[r²SCAN+rVV10] double perovskite Sr₂ErMoO₆: volume of the conventional unit cell = 271.4 Å³, number of formula units Z = 2
[DFT (r2SCAN)] δ′-SrSiO₃ in P2₁/c: conventional cell volume (40 atoms) = 546.0 Å³, volume per atom = 13.65 Å³
[PET-OMat-S (machine-learned potential)] fcc In: volume of the conventional unit cell = 110.1 Å³, number of atoms in the cell = 4
[PET-OMAD-S+D3(BJ) (machine-learned potential)] AgAlSSe in Cc: volume of the unit cell = 343.6 Å³, number of atoms in the cell = 16
[SevenNet-l3i5 (machine-learned potential)] CuCrO2 in C2/m: cell volume (Z = 2) = 91.84 Å³, volume per atom = 11.48 Å³
[DFT (r2SCAN)] Li2O2 in C2/m: cell volume (Z = 2) = 70.24 Å³
[EAM (force field)] NiAl in R-3m: volume of the conventional unit cell (hexagonal axes) = 79.95 Å³, number of formula units Z = 3, volume per atom = 13.32 Å³
[DFT-PBEsol] TiV₄As₃ in Pnma: unit-cell volume (32 atoms) = 449.6 Å³, volume per atom = 14.05 Å³